DFT results

CuGaSeS (I2₁2₁2₁, no. 24), F_Se defect, optimal growth conditions for forming the defect by r2SCAN with HSE06 band edges -> formation energy (E_F = E_g/2) 1.57 eV
Ti₅Si₄ (100)/La₂O₂S (0001) interface by r2SCAN+rVV10 with HSE06 band edges (remark: this method failed a lab check: a barrier's change between two metals on one substrate) -> Schottky barrier Φ_n 0.79 eV, Schottky barrier Φ_p 3.30 eV
Ca₂HfO₄ (Pbam, no. 55), T = 600 K by DFT (r2SCAN) -> grain-interior phonon thermal conductivity parallel to a at 100 nm grain size 2.6 W m-1 K-1, lattice thermal conductivity along the b axis within a single 100 nm grain 2.4 W m-1 K-1, c-axis lattice thermal conductivity of a single 100 nm grain 5.7 W m-1 K-1
SrZn₂In (F-43m, no. 216) by rSCAN (remark: doubtful) -> average Fermi velocity 10.37 10⁵ m/s
Al (111)/α-cristobalite-structured SiO₂ (001) by r2SCAN+rVV10 -> equilibrium interface separation d_eq 1.25 angstrom
Ti(AsO₄)F (C2/c, no. 15), T = 300 K by DFT (r2SCAN) -> cubic anharmonic force as a percentage of the harmonic force at classical thermal displacements 15, percentage contribution of four-phonon processes to the scattering of heat-carrying phonons 12, Wigner coherence term as a percentage of total κ_L 10
Tb₂MgPd₂ (P4/mbm, no. 127), (001) slab, slab: large by RPBE -> ΔE_O (RPBE) -2.87 eV, RPBE E_ad(CO) -2.31 eV, RPBE adsorption energy of O relative to that of CO -0.559 eV
La₂Ag₂O₂TeSe (P4mm, no. 99) by r2SCAN shifted to the HSE06 gap -> refractive index perpendicular to the c axis at 589 nm 2.94, refractive index for 589 nm light polarised parallel to the c-axis 2.92
AgCu₂Se₂ (P-3m1, no. 164) by r2SCAN+rVV10 -> (ρλ)_max (worst transport axis) 134 ×10⁻¹⁶ Ω m²
C6H11NO3S (C2) by r2SCAN+rVV10 -> electron density-of-states effective mass 3.1 mₑ, CB effective density of states at 300 K 1.3e+20 per cm³, ΔE to next CB 0.35 eV, hole eff. mass 14 mₑ, DOS effective mass m*_DOS (holes) 8.3 mₑ, effective density of states at the valence band edge at 300 K 6e+20 per cm³
NbSi (Cmcm, no. 63) by DFT (r2SCAN) -> calculated density 6.55 g/cc, energy relative to competing phases 40 meV per atom, atomization energy per atom 6.15 eV per atom, electronic DOS g(E_F) 0.51 per eV per atom
ThFe₂Si₂ (I4/mmm, no. 139) by DFT (r2SCAN) -> rigidity modulus 77 GPa, Young modulus 192 GPa
Mg₆SeS₅ (C2/m, no. 12), holes by r2SCAN + SOC -> peak thermoelectric power factor per relaxation time at 300 K 17 ×10¹⁰ W/(m K² s), peak thermoelectric power factor per relaxation time at 600 K 46 ×10¹⁰ W/(m K² s), peak thermoelectric power factor per relaxation time at 900 K 68 ×10¹⁰ W/(m K² s)
Bi₂(SeO₃)₂(SeO₄) (C2/c, no. 15), N_O defect, at (0.21, 0.4, 0.02), Wyckoff 8f by hybrid DFT (HSE06) -> charge-state transition level (+3/+2) referenced to the VBM 1.44 eV, charge-state transition level (+3/+2) under the CBM 3.55 eV
Zr2Cu3 (P4/nmm) by DFT (r2SCAN) -> electronic density of states near the Fermi level (within about 0.2 eV) 0.554 states/eV per atom
Tl₃DySc₂S₆ (C2/m, no. 12) by DFT (r2SCAN) (remark: 4f levels left out) -> calculated E_g^dir 1.84 eV, calculated energy gap including spin-orbit interaction 1.18 eV, calculated direct band gap with SOC 1.67 eV